DFT results

MgZrPdIn (F-43m) / PET-OMat-S (machine-learned potential) / unit cell volume (16 atoms): 314.3 Å³ / volume per atom: 19.65 Å³
Nb5CuSn3 (P63/mcm) / BEEF-vdW / unit cell volume (18 atoms): 336.6 Å³
ilmenite-type MgGeO3 (R-3) / HSE06 / unit cell volume (hexagonal axes): 290.1 Å³ / number of atoms in the cell: 30
Li3Fe2PdF12 (P21/c) / r2SCAN+U / unit cell volume: 400.0 Å³ / number of atoms in the cell: 36
In4Ga2N3As3 (Cm) / LDA / unit cell volume: 458.5 Å³ / number of atoms in the cell: 24
SnHfSi2O8 (C2/m) / r2SCAN / unit cell volume: 239.9 Å³ / number of atoms in the cell: 24
Ti2Mn2Ni2GaAl (P-4m2) / PBEsol / unit cell volume: 97.80 Å³ / number of formula units Z: 1
BaSrRu2O6 (Amm2) / r2SCAN / unit cell volume: 252.9 Å³ / number of formula units Z: 2 / volume per atom: 12.65 Å³